formula & symmetry & functional & result \\
\hline
AgAuBaCa & F-43m, #216 & HSE06 hybrid DFT & unit-cell volume (Z = 4) 477.9 Å³ \\
Cu2GaInPt4 & I4/mmm, #139 & PET-OMat-S (machine-learned potential) & cell volume 242.2 Å³; number of formula units Z 2 \\
BeHg3S4 & P3_1, #144 & r2SCAN+rVV10 & volume of the conventional unit cell (Z = 3) 527.3 Å³ \\
BiKZn & P4/nmm, #129 & DFT-LDA & unit cell volume 168.7 Å³; number of atoms in the cell 6 \\
AcAsBiMg & I4/mmm, #139 & r2SCAN+rVV10 & unit cell volume (Z = 4) 451.0 Å³ \\
cadmium tin arsenide & R3m, #160 & PBE+D3(BJ) & cell volume V (hexagonal axes) 339.8 Å³; number of formula units Z 3 \\
InGa3Te4 & P3m1 & PBE+D3(BJ) & cell volume 248.2 Å³; number of atoms in the cell 8 \\
AsBa2H2Mg2P & P31m, #157 & DFT (PBEsol) & cell volume (24 atoms) 499.1 Å³; volume per atom 20.79 Å³ \\
La2PtSi2Zn & P-6m2, #187 & PET-OMAD-S (machine-learned potential) & unit cell volume (6 atoms) 130.5 Å³ \\
CsYHgSe3 & Cmcm & r2SCAN+rVV10 & volume of the unit cell (24 atoms) 740.9 Å³ \\
Si3Sn & Cmcm, #63 & DFT (PBEsol) & unit-cell volume 371.4 Å³; number of atoms in the cell 16 \\
Nb2O5 & Pmmn & DFT (PBEsol) & volume of the conventional unit cell 194.1 Å³; number of formula units Z 2; volume per atom 13.87 Å³ \\
cristobalite-type boron phosphate & I-4, #82 & DFT (PBE) & cell volume (12 atoms) 131.5 Å³; volume per atom 10.96 Å³ \\
CuPt & Pmma, #51 & SevenNet-l3i5 (machine-learned potential) & cell volume (Z = 2) 55.27 Å³ \\
Cd3Mg2Se4Te & Imm2, #44 & r2SCAN meta-GGA & volume of the unit cell (20 atoms) 578.7 Å³ \\
Ac2MoO6 & I4_1/acd, #142 & r2SCAN meta-GGA & cell volume 1179 Å³; number of formula units Z 8 \\
CPbTa3 & Cmcm, #63 & HISS & conventional cell volume (20 atoms) 333.7 Å³ \\
molybdenum disulphide & P2_1/m, #11 & rev-vdW-DF2 & cell volume (12 atoms) 217.2 Å³ \\
Al3W & P4/mmm, #123 & AM05 & unit-cell volume 61.74 Å³; number of formula units Z 1 \\
BeO2Zn & I-42d, #122 & DFT (PBEsol) & unit-cell volume (16 atoms) 143.5 Å³ \\
Mo2Ta3 & I4/mmm, #139 & PET-OMat-S (machine-learned potential) & volume of the conventional unit cell (Z = 2) 171.1 Å³ \\
Se2SnTa & P6_3/mmc, #194 & r2SCAN meta-GGA & unit cell volume (Z = 2) 188.7 Å³ \\
NbS3SeW & Pm, #6 & optB88-vdW & volume of the conventional unit cell (Z = 1) 118.1 Å³; volume per atom 19.68 Å³ \\
Au2La6Pd & P2_1/c, #14 & r2SCAN meta-GGA & unit cell volume (Z = 2) 584.6 Å³ \\
As2Te3 & C2/m & MACE-MPA-0+D3(BJ) (machine-learned potential) & unit cell volume (20 atoms) 564.7 Å³ \\
O7ThV2 & Pmmn, #59 & r2SCAN+U & cell volume (Z = 2) 351.6 Å³; volume per atom 17.58 Å³ \\
B2 LuPd & - & DFT (PBE) & unit cell volume (2 atoms) 41.08 Å³; volume per atom 20.54 Å³ \\
YBiS3 & Pnma & HSE06+D3 & cell volume V (20 atoms) 439.8 Å³; volume per atom 21.99 Å³ \\
Cl6MoTl & Fm-3m, #225 & DFT (PBEsol) & cell volume 1269 Å³; number of formula units Z 4 \\
Pt7Sb2Sn & I4/mmm, #139 & r2SCAN meta-GGA & volume of the conventional unit cell 362.1 Å³; number of formula units Z 2 \\
AlGaSb2 & P-4m2, #115 & revPBE & cell volume 124.5 Å³; number of atoms in the cell 4 \\
Hg3S4Zn & Cmcm, #63 & r2SCAN meta-GGA & volume of the conventional unit cell 812.8 Å³; number of formula units Z 4; volume per atom 25.40 Å³ \\